Simulation summary

* NiRh2 (P4/nmm): r2SCAN average partial charge on nickel by Bader partitioning 0.10 e, average partial charge on rhodium by Bader partitioning -0.05 e
* Li4Pa3HfSe8 (R-3m): r2SCAN average partial charge on lithium by Bader partitioning 0.91 e, average partial charge on protactinium by Bader partitioning 1.79 e, average partial charge on hafnium by Bader partitioning 1.84 e, average partial charge on selenium by Bader partitioning -1.36 e
* Ba4SiAs4 (P-43n): r2SCAN+rVV10 average partial charge on barium by Bader partitioning 1.33 e, average partial charge on silicon by Bader partitioning 0.82 e, average partial charge on arsenic by Bader partitioning -1.53 e
* copper titanium oxide (Cu3TiO4) (C2/m): r2SCAN+U average partial charge on copper by Bader partitioning 0.80 e, average partial charge on titanium by Bader partitioning 2.39 e, average partial charge on oxygen by Bader partitioning -1.20 e